1. ScLaTiAlO6 [#146]: LDA unit cell volume (hexagonal axes, 30 atoms) 330.6 Å³, volume per atom 11.02 Å³
2. CaLaMn2Ge4 [#119]: r²SCAN unit-cell volume (32 atoms) 667.5 Å³
3. rock-salt AgBr [Fm-3m]: SCAN unit-cell volume (8 atoms) 191.9 Å³
4. Ta2CrC3 [#71]: MACE-MPA-0 (machine-learned potential) volume of the conventional unit cell (Z = 2) 124.4 Å³, volume per atom 10.36 Å³
5. Sn2FeTaO6 [#123]: SevenNet-0 (machine-learned potential) (remark: not the ground state) unit cell volume 129.5 Å³, number of formula units Z 1, volume per atom 12.95 Å³
6. KCoFe2Cl8 [#1]: r2SCAN+U+rVV10 volume of the conventional unit cell (12 atoms) 306.1 Å³
7. In5PAs3Sb [#160]: r²SCAN cell volume (hexagonal axes, 30 atoms) 877.1 Å³, volume per atom 29.24 Å³
8. La4CoFeTi2Ge2N6 [#115]: r²SCAN unit cell volume (16 atoms) 254.6 Å³
9. NaLiO [#148]: r²SCAN cell volume V (hexagonal axes, 54 atoms) 597.2 Å³
10. Ga6NAs5 [#156]: MACE-MPA-0+D3(BJ) (machine-learned potential) unit-cell volume 251.5 Å³, number of atoms in the cell 12
11. ZrMoSi [#62]: GGA-PBEsol conventional cell volume (Z = 4) 198.0 Å³
12. Cd3TeS2 [#9]: r2SCAN+rVV10 conventional cell volume 668.6 Å³, number of atoms in the cell 24
13. elpasolite Rb2NaAlF6: TPSS volume of the conventional unit cell (40 atoms) 597.1 Å³
14. TiNi3 [I4/mmm]: r²SCAN volume of the unit cell 91.81 Å³, number of atoms in the cell 8, volume per atom 11.48 Å³
15. Nb4Si2CN [#164]: GGA-PBEsol cell volume (8 atoms) 108.3 Å³, volume per atom 13.54 Å³
16. Sr2Ca2IBr7 [#8]: MACE-MPA-0+D3(BJ) (machine-learned potential) unit-cell volume 860.6 Å³, number of atoms in the cell 24
17. TiSnS3 [Pnma]: r2SCAN+rVV10 conventional cell volume 429.4 Å³, number of formula units Z 4, volume per atom 21.47 Å³
18. germanium monohydride [#164]: r2SCAN+rVV10 (remark: doubtful: two programs disagree under rev-vdW-DF2) conventional cell volume (4 atoms) 68.02 Å³
19. Tm2IrGa3 [#194]: r²SCAN conventional cell volume (24 atoms) 455.3 Å³
20. MgYScAu2 [#119]: HISS cell volume V 223.8 Å³, number of atoms in the cell 10
21. Co4Cu5Ni [P2/m]: EAM (force field) volume of the conventional unit cell (Z = 1) 114.1 Å³, volume per atom 11.41 Å³
22. Sr4SnTe5 [#12]: r2SCAN+rVV10 volume of the unit cell 723.6 Å³, number of atoms in the cell 20
23. copper thiophosphate [#215]: r²SCAN volume of the conventional unit cell (8 atoms) 137.3 Å³
24. layered LiMoO2 [R-3m]: r²SCAN unit cell volume (hexagonal axes) 106.7 Å³, number of formula units Z 3
25. RbFeSbF6 [P1]: r2SCAN+U cell volume (9 atoms) 153.0 Å³, volume per atom 17.00 Å³
26. BaNbNiAs2 [#119]: GGA-PBEsol unit cell volume (Z = 2) 213.7 Å³, volume per atom 21.37 Å³
27. Ruddlesden-Popper Sr2ZrO4 [#139]: SevenNet-0 (machine-learned potential) cell volume V 223.6 Å³, number of atoms in the cell 14, volume per atom 15.97 Å³
28. dolomite-type SrSn(BO3)2 [R-3]: HSE06 cell volume V (hexagonal axes) 357.9 Å³, number of formula units Z 3
29. Na2SnF6 [P42/mnm]: r2SCAN+rVV10 unit cell volume 251.1 Å³, number of formula units Z 2, volume per atom 13.95 Å³
30. LiCuO [#139]: r2SCAN+U unit cell volume (Z = 8) 269.3 Å³
31. InSbSTe2 [#44]: GGA-PBEsol cell volume V 549.5 Å³, number of formula units Z 4
32. Zn2SeTe [P3m1]: PET-OMat-S (machine-learned potential) volume of the unit cell 106.4 Å³, number of formula units Z 1, volume per atom 26.60 Å³